| Formula | Symmetry | measured | Method | Result |
|---|---|---|---|---|
| GaV2O4 | I41/amd | - | r2SCAN+U | largest site-resolved magnetic moment 1.83 μ_B; net magnetization 0.00 T; unsigned degree of spin polarisation at E$_F$ 0.00 % |
| FeF3 | P6322 | FeF3 (R-3c): saturation magnetisation 0.004 T (300 K, weak ferromagnetic moment); FeF3 (pyrochlore, Fd-3m): ordered moment 3.32 μB (for Fe, neutron diffraction) | r2SCAN+U | largest site-resolved magnetic moment 4.09 μ_B; net magnetization 0.00 T; energy advantage of parallel spin alignment over the best alternative arrangement -119 meV per magnetic atom |